First-principles data

manganese tetraphosphide (Cc), C substituting for P (C_P), 4a site at (0.29, 0.06, 0.52)
functional: r2SCAN with HSE06 band edges
emission linewidth at 300 K for hole capture by the -1 charge state: 0.23 eV